r2SCAN + spin-orbit coupling run on SnSe5 in C2/m, electrons (remark: The undoped crystal's own electrons and holes change the coefficient by 10 μV/K or more up to 10¹⁸ per cm³ at 600 K and up to 10¹⁹ at 900 K, and the second set's often at heavier doping and lower temperature too. Those values hang on the gap, and on giving electrons and holes the same relaxation time. r2SCAN usually makes a gap too narrow. HSE06 gives these bands a gap of 0.76 eV) finished: highest power factor over relaxation time (with a coefficient of at least 100 microvolt per K, 300 K) = 5.3 ×10¹⁰ W/(m K² s), highest power factor over relaxation time (with a coefficient of at least 100 microvolt per K, 600 K) = 26 ×10¹⁰ W/(m K² s)
HSE06 + spin-orbit coupling run on rhombohedral Ta2Ru3Sn2 in R3m finished: undoped Seebeck coefficient (600 K) = -231 μV/K, undoped Seebeck coefficient (900 K) = -81 μV/K
DFT (r2SCAN) run on hexagonal HfNbNi6 in P-6m2 finished: plasma frequency = 2.93 eV, rms Fermi velocity = 2.85 ×10⁵ m/s, resistivity times mean free path = 19.0 ×10⁻¹⁶ Ω m², lowest plasma frequency = 2.61 eV, highest plasma frequency = 3.47 eV, resistivity times mean free path along best axis = 11.3 ×10⁻¹⁶ Ω m²
DFT (r2SCAN) run on trigonal Sc2NH2 in P-3m1 finished: absorption of a small sphere in water (400 to 700 nm) = 14 μm²/μm³, absorption of a small sphere in water (700 to 1350 nm) = 13 μm²/μm³